Computed values

According to PBE+D3, Nb4AlC3 MAX phase has a unit cell volume of 202.9 Å³ and a number of formula units Z of 2.
At the PBE level, Mg3Zn2O5 (I4/mmm) shows a unit cell volume of 198.7 Å³, a number of formula units Z of 2 and a volume per atom of 9.933 Å³.
At the revPBE level, GaAs (gallium(III) arsenide) shows a unit cell volume of 195.9 Å³ and a number of atoms in the cell of 8.
At the PET-OMat-S+D3(BJ) (machine-learned potential) level, Cs4HfZrI8Br4 (C2/m) shows a unit cell volume of 1484 Å³ and a number of formula units Z of 2.
At the r2SCAN level, Sr4LaIn5 (P4/mmm) shows a unit cell volume of 329.1 Å³ and a number of formula units Z of 1.
According to PBEsol, zinc-blende FeN (F-43m) has a unit cell volume of 73.42 Å³ and a number of formula units Z of 4.
According to r²SCAN+rVV10+SOC, TiSnTaS6 (Cm) has a unit cell volume (Z = 2) of 376.6 Å³.
At the vdW-DF3-opt2 level, Heusler Pd2MnSn shows a unit cell volume of 258.1 Å³ and a number of formula units Z of 4.
According to MACE-MPA-0 (machine-learned potential), AgCu2AsS4 (Pmn21) has a unit cell volume (Z = 2) of 320.3 Å³ and a volume per atom of 20.02 Å³.
At the HSE06 level, Lu6In3PN2 (C2/m) shows a unit cell volume of 508.1 Å³, a number of formula units Z of 2 and a volume per atom of 21.17 Å³.
According to optB88-vdW, HfNbTe (P4/nmm) has a unit cell volume of 140.6 Å³ and a number of atoms in the cell of 6.
According to HSE06, Cs2RbTlPd2S4 (Cm) has a unit cell volume (Z = 2) of 571.7 Å³.